## MgF2 (Pa-3), N on F's site
r2SCAN, against HSE06's band edges results
depth of the donor charge transition level from the CBM: 5.27 eV
acceptor ionisation energy (EA − EV): 4.80 eV
deepest defect level measured from the nearest band edge: 4.59 eV
defect-related photoluminescence (PL) peak energy: 2.81 eV
classical capture barrier height in the configuration coordinate diagram: 0.99 eV

## ZrO2 (Pca21), Ni on Zr's site
r2SCAN, against HSE06's band edges results
depth of the donor charge transition level from the CBM: 4.43 eV
deepest-level depth for Ni: 1.85 eV
acceptor ionisation energy (EA − EV): 1.44 eV

## chalcopyrite BeSiAs2 (I-42d, tetragonal), hydrogen interstitial
r2SCAN, against HSE06's band edges results
depth of the donor charge transition level from the CBM: 0.80 eV
acceptor ionisation energy (EA − EV): 0.85 eV
deepest defect level measured from the nearest band edge: 0.80 eV
formation energy of H_i⁺ at the VBM: 1.34 eV